Computed values

Crystal & Symmetry & Case & Theory & Electronic density of states near the Fermi level (within about 0.4 eV) [states/eV per atom] \\
\hline
trigonal ZnNbF$_6$ & No. 149 & neutral hydrogen interstitial defect (H$_{i}$), 24 atoms per supercell & AM05 & 0.777 \\